crystal  space group  case  theory  result
magnesium gallium silicide Mg8Ga2Si  C2/m  -  DFT (r2SCAN)  E_hull 72 meV/atom; atomisation energy per atom 2.26 eV/atom; N(E_F) 0.27 per eV per atom; γ_band 7.0 mJ/(mol K²); crystallographic density D_x 2.70 g/cm3
barium chromium selenide BaCr5Se8  C2/m  -  DFT (r2SCAN)  E_hull 25 meV/atom; atomisation energy per atom 3.87 eV/atom; N(E_F) 0.32 per eV per atom; γ_band 10.6 mJ/(mol K²); crystallographic density D_x 5.63 g/cm3
samarium cobalt germanide SmCo2Ge2  I4/mmm  (1 0 1) surface, t_film = 7.3 Å  PBEsol+DMFT  Sommerfeld constant 15.190 mJ/(mol K²)
Y-Mg-Cu compound YMgCu2  Amm2  -  DFT (r2SCAN)  E_hull 69 meV/atom; atomisation energy per atom 3.55 eV/atom; N(E_F) 0.65 per eV per atom; γ_band 6.08 mJ/(mol K²); crystallographic density D_x 5.17 g/cm3
Dy2CoS2O14Te2  P-1  -  r2SCAN+U  heat capacity at constant volume (50 K) 76 J/(mol K); heat capacity at constant volume (100 K) 178 J/(mol K); heat capacity at constant volume (200 K) 300 J/(mol K); heat capacity at constant volume (298 K) 370 J/(mol K); heat capacity at constant volume (600 K) 464 J/(mol K); heat capacity at constant volume (1000 K) 500 J/(mol K)
Mg-Co-Ni-Al compound MgCoNiAl  F-43m  -  DFT (r2SCAN)  E_hull 83 meV/atom; atomisation energy per atom 3.95 eV/atom; N(E_F) 0.28 per eV per atom; γ_band 2.68 mJ/(mol K²); crystallographic density D_x 5.59 g/cm3
Ni3Cr3Ca2SrP6  F222  -  PBEsol+DMFT  Sommerfeld constant 29.78 mJ/(mol K²)
rubidium silver palladium fluoride RbAgPdF5  Imma  -  DFT (r2SCAN)  E_hull 55 meV/atom; atomisation energy per atom 3.34 eV/atom; N(E_F) 0.23 per eV per atom; γ_band 4.32 mJ/(mol K²); crystallographic density D_x 4.82 g/cm3
magnesium rhodium silicide Mg3Rh5Si2  P4/mbm  -  DFT (r2SCAN)  E_hull 54 meV/atom; atomisation energy per atom 4.89 eV/atom; N(E_F) 0.31 per eV per atom; γ_band 7.2 mJ/(mol K²); crystallographic density D_x 7.20 g/cm3
alpha-LaS2  P2_1/c  -  DFT (r2SCAN)  vibrational entropy at 50 K 9.0 J/(mol K); vibrational entropy at 100 K 30.6 J/(mol K); vibrational entropy at 200 K 68.4 J/(mol K); vibrational entropy at 298 K 95.1 J/(mol K); vibrational entropy at 600 K 145.2 J/(mol K); vibrational entropy at 1000 K 183.0 J/(mol K)
WC-type RuB  -  -  DFT-PBEsol  lowest Γ-point phonon frequency excluding acoustic modes (imaginary reported as negative) 556.5 cm⁻¹; isotropically averaged linear thermal expansion coefficient (TEC) at 300 K 4.866 ×10⁻⁶ K⁻¹; linear thermal expansivity normal to the c-axis at 300 K 4.911 ×10⁻⁶ K⁻¹; linear expansion coefficient α_∥c at 300 K 4.774 ×10⁻⁶ K⁻¹; Grüneisen parameter at 300 K 1.569; molar heat capacity at constant pressure and 300 K 37.14 J/(mol K)
BaMg6Ag4  P-6m2  -  DFT (r2SCAN)  E_hull 31 meV/atom; atomisation energy per atom 2.33 eV/atom; N(E_F) 0.62 per eV per atom; γ_band 16.1 mJ/(mol K²); crystallographic density D_x 4.73 g/cm3